* Sc5Ru4Cu (P4/mmm), 99Ru Mössbauer spectrum: r²SCAN mean IS (vs. metallic Ru) -0.11 mm/s
* Na3RuO4 (C2/m), 99Ru Mössbauer spectrum: r²SCAN mean IS (vs. metallic Ru) 0.02 mm/s